Simulation summary

compound, space group, system, functional, remark, result, lab value
SbTe, No. 164, -, r²SCAN+rVV10, -, shear modulus 21.5 GPa; Young's modulus 53.0 GPa; Poisson ratio 0.23; density 6.39 g/cm³; hydrostatic bulk modulus 30.2 GPa; universal anisotropy index 2.2, -
Co2RhIr2, No. 164, -, r²SCAN, -, plasma frequency 6.58 eV; rms Fermi velocity 4.65 ×10⁵ m/s; resistivity times mean free path 6.02 ×10⁻¹⁶ Ω m²; lowest plasma frequency 4.81 eV; highest plasma frequency 7.31 eV; resistivity times mean free path along best axis 5.11 ×10⁻¹⁶ Ω m², -
NbPd2Pt3, No. 11, -, r²SCAN, -, mean Bader basin volume (Nb) 11.8 Å³; mean Bader basin volume (Pd) 14.7 Å³; mean Bader basin volume (Pt) 17.0 Å³, -
"IrSi/Si(110), with interfacial Se", -, -, r²SCAN with HSE06 band edges, this method failed its lab check, electron barrier 0.56 eV; hole barrier 0.56 eV, -
Li2CoSnS4, No. 7, -, r²SCAN, -, electron mass (along b) 1.7 m_e; electron mass (along a) 3.2 m_e; electron mass (normal to the ab plane) 30 m_e, -
Co2NiCu3Sn2, No. 6, -, SevenNet-0 (machine-learned potential), without LO-TO splitting, highest zone-center phonon 220 cm-1, -
half-Heusler TbNiSb, No. 216, -, r²SCAN, -, formation energy -1.0 eV/atom, -
NaAg3S2, No. 227, "Ni replacing Ag, 1 of 12 replaced", r²SCANh, -, calculated widest gap near the Fermi level 1.760 eV; calculated gap between filled and empty levels 1.760 eV; net spin moment of the cell 1 μB; largest spin moment on one atom 0.963 μB, -
La2In5Ge, No. 55, -, r²SCAN, -, mean Bader charge (La) 1.27 e; mean Bader charge (In) -0.33 e; mean Bader charge (Ge) -0.89 e, -
Al2SeS2, C2/m, at 600 K, r²SCAN+rVV10, -, lattice thermal conductivity 2.0 W/(m K); isotopically pure lattice thermal conductivity 2.0 W/(m K); lattice thermal conductivity in 100 nm grains 1.8 W/(m K); lattice thermal diffusivity 1.1 mm²/s; isochoric heat capacity 1.88 MJ/(m³ K); heat capacity weighted anharmonic linewidth percent of frequency 5.3, -
Cs2SrZn2S4, No. 12, -, r²SCAN+rVV10, -, energy above hull 16 meV/atom; cohesive energy 3.62 eV/atom; density 4.12 g/cm³, -
WB, No. 63, -, GGA-PBEsol, -, calculated band gap 0.0 eV, "WB (I41/amd): band gap 0 eV (a metal, no gap)"
PtSe, No. 84, -, r²SCAN shifted to the HSE06 gap, -, refractive index at long wavelengths 3.85; electronic permittivity 14.8; refractive index at 589 nm 4.95; birefringence at long wavelengths 0.110; birefringence at 589 nm 0.465; onset of direct absorption at 1 per μm 1.53 eV, -
Sr4Au2Bi5, No. 10, -, r²SCAN+rVV10, -, mean Bader basin volume (Sr) 20.0 Å³; mean Bader basin volume (Au) 30.2 Å³; mean Bader basin volume (Bi) 40.4 Å³, -
BaHfSe2S, No. 62, -, r²SCAN+rVV10, -, formation energy -2.0 eV/atom, -
Cu2CrSiS4, No. 121, -, HSE, -, calculated band gap 1.5 eV, -
Ca4Au5Ga3, No. 8, -, r²SCAN, -, bulk modulus 70 GPa, -
NaBaIrH6, F-43m, -, r²SCAN, -, largest shear thickness coupling k2 19.1 %; largest clamped film e31f 0.68 C/m²; largest harvesting figure 5.2 GPa, -
B2 TiCu, -, -, r²SCAN, -, site moments (Ti) 0.65 μB; site moments (Cu) 0.10 μB, -
Pu2VCl8, No. 12, -, r²SCAN+U+rVV10, -, electron mass (along b) 9.3 m_e, -
Sc2AlSi2, Immm, -, GGA-PBEsol, -, volume 17 Å³/atom, -
TaRhNiCu(1 0 0) slab, No. 119, t_film = 5.7 Å, HSE, -, work function 4.6 eV, -
Rb3Tl3GeI8, No. 166, -, r²SCAN+rVV10, -, field gradient Vzz (Ge) -0.198 ×10²¹ V/m²; field gradient's asymmetry (Ge) 0.00; quadrupole coupling size (Ge) 0.939 MHz; highest NQR line (Ge) 0.156 MHz, -
Cs4GeO4, No. 2, -, r²SCAN, -, nearest neighbours (Ge–O) 1.78 Å; nearest neighbours (Cs–O) 2.88 Å, -
Zr2Ni9Cu, P4/mmm, -, r²SCAN, -, states at the Fermi level per eV per atom of its element (Zr 4d) 0.26; states at the Fermi level per eV per atom of its element (Ni 3d) 0.50; states at the Fermi level per eV per atom of its element (Cu 3d) 0.31, -
CuMgZn2Se4, No. 121, -, r²SCAN, "metallic, and in good metals electrons carry most of the heat", bulk over shear modulus 3.95; longitudinal sound speed 4.12 km/s; transverse sound speed 1.79 km/s; mean sound speed 2.03 km/s; Debye temperature 212 K; minimum lattice thermal conductivity 0.53 W/(m K), -
Zr2VS4, C2/m, -, r²SCAN, -, "electrons per atom (filled shells, Zr 4d) 2.9; electrons per atom (filled shells, V 3d) 3.8; band centre from the Fermi level (filled shells, V 3d) -2.17 eV; electrons per atom (filled shells, S 3p) 4.6; band centre from the Fermi level (filled shells, S 3p) -4.57 eV", -
KSr4Sb3O12, No. 229, -, r²SCAN, -, energy above hull 129 meV/atom; cohesive energy 4.72 eV/atom; density 5.53 g/cm³; formation energy with spin-orbit coupling -2.229 eV/atom, -
RbKSc2S4, No. 187, -, r²SCAN, -, hole mass (in the ab plane) 0.57 m_e, -
melt-quenched amorphous Sb0.6Se0.4, -, -, r²SCAN with HSE06's shift, a learned potential made the glass, refractive index at 1550 nm 4.870, -
Pd2AlBi, No. 123, -, HSE, -, calculated band gap with spin-orbit coupling 0.00 eV, -
CsAgS, No. 63, -, r²SCAN+rVV10, -, "electrons per atom (filled shells, Cs 5p) 6.0; band centre from the valence band top (filled shells, Cs 5p) -8.33 eV; electrons per atom (filled shells, Ag 4d) 9.7; band centre from the valence band top (filled shells, Ag 4d) -3.66 eV; electrons per atom (filled shells, S 3p) 5.1; band centre from the valence band top (filled shells, S 3p) -1.78 eV", -